First-principles data

Within r²SCAN+rVV10, ZnBeTe2 (Cm) (300 K) is found to have a frequency below which phonons contribute 50% of κL of 39 cm-1 and a frequency below which phonons contribute 90% of κL of 91 cm-1.